Computed values

r²SCAN run on ordered Hf₀.₇₅Zr₀.₂₅O₂ (P1), 300 K finished: 100 × F_cubic/F_harmonic at classical thermal displacements = 12, four-phonon scattering as a percentage of all scattering of heat-carrying phonons = 3, wave-like tunneling share of κL in percent = 4
r²SCAN run on Ba8MgZn2 (C2/m) finished: barium 5p occupation number per atom = 6.0, occupied Ba 5p band center relative to the Fermi level = -14.52 eV, zinc 3d occupation number per atom = 10, occupied Zn 3d band center relative to the Fermi level = -7.01 eV
r²SCAN run on CrCuPt₂ (P4/mmm) finished: Cr atomic magnetic moment μ(Cr) = 3.17 Bohr magnetons, Pt atomic magnetic moment μ(Pt) = -0.04 Bohr magnetons
r2SCAN+rVV10 run on CsRuS₂ (C2/m) finished: calculated band-gap energy = 0.29 eV
r²SCAN run on AgLa₂NiZn (P2₁/m) finished: optical reflectivity R at 450 nm = 52 %, optical reflectivity R at 550 nm = 58 %, optical reflectivity R at 633 nm = 59 %, optical reflectivity R at 650 nm = 60 %
r2SCAN+U+rVV10 run on dittmarite-type NH₄CoPO₄·H₂O finished: energy above the hull (EAH) = 0.0 meV/atom, calculated density = 2.72 g cm⁻³; vs experimental value: density = 2.66 g/cm³ (orthorhombic)
r2SCAN+rVV10 run on Cu₃VS₄(110) with a MoSi₂(101) overlayer finished: closest atomic contact across the interface = 2.23 Å, interfacial dipole shift = 1.08 eV
r2SCAN+rVV10 with HSE06 band edges run on film of AgGaS₂(103) on CuInS₂(103), lattice match 2 (remark: not checked against measurements) finished: band offset VBM(AgGaS₂) − VBM(CuInS₂) = -0.49 eV, band offset CBM(AgGaS₂) − CBM(CuInS₂) = 0.59 eV